{"compound": "RaFeO3", "space_group": "R-3m", "method": "r²SCAN+U", "calculated band gap [eV]": 0.00}
{"compound": "WSe2, doped with 10^20 cm⁻³ Nb, grown at 675 °C with anion share 0.6 and 10^−0.5 bar of hydrogen, annealed at 650 °C", "method": "VASP (PBEsol with hybrid band edges)", "log₁₀ of the hole density in cm⁻³": 19.28, "EA − EV [eV]": 0.139, "solute supersaturation Δμ [eV]": -0.290}